Simulation summary

compound, space group, functional, min. optical phonon freq. at Γ (imag. as negative) [cm⁻¹]
Ir3Ga2Al, P4/mmm, HSE06, 73.81